Simulation summary

When MgPtPdGe [Pmmm] is calculated with SCAN, the volume of the conventional unit cell (4 atoms) is 59.32 Å³.
We ran PET-OMAD-S (machine-learned potential) on TaB [Fm-3m] and found that its volume of the conventional unit cell is 95.37 Å³, its number of atoms in the cell is 8 and its volume per atom is 11.92 Å³.
When Al2PAs [R3m] is calculated with PBE+D3(BJ), the volume of the conventional unit cell (hexagonal axes) is 258.2 Å³ and the number of atoms in the cell is 12.
When Rb$_5$CuBiSb [R3m] is calculated with HSE, the volume of the conventional unit cell (hexagonal axes, 24 atoms) is 1002 Å³ and the volume per atom is 41.73 Å³.
We ran PET-OMat-S (machine-learned potential) on pyrite-type NiF$_2$ and found that its volume of the conventional unit cell is 126.3 Å³, its number of atoms in the cell is 12 and its volume per atom is 10.52 Å³.
We ran r2SCAN+rVV10 on Cs$_3$AcU$_2$S$_9$ [P$\bar{3}$m1] and found that its volume of the conventional unit cell (Z = 1) is 457.2 Å³ and its volume per atom is 30.48 Å³.
We ran HSE12s on face-centered cubic Ru and found that its volume of the conventional unit cell is 52.49 Å³, its number of atoms in the cell is 4 and its volume per atom is 13.12 Å³.
We ran HSE06+D3 on C$_2$H$_9$N$_4$O$_4$P [Cc] and found that its volume of the conventional unit cell (Z = 4) is 715.0 Å³.